Crystal & Space group & Method & Result \\
\hline
BaMg2As2O8 & R-3 & HSE06 & volume of the unit cell (hexagonal axes, 39 atoms) 517.0 Å³ \\
Cr6IrPd & P-6m2 & PBE & volume of the unit cell (8 atoms) 100.9 Å³; volume per atom 12.61 Å³ \\
AgAu5Al & P4/mmm & r2SCAN & volume of the unit cell (7 atoms) 125.0 Å³; volume per atom 17.86 Å³ \\
Th4RhPd & I422 & r2SCAN & volume of the unit cell 313.8 Å³; number of formula units Z 2 \\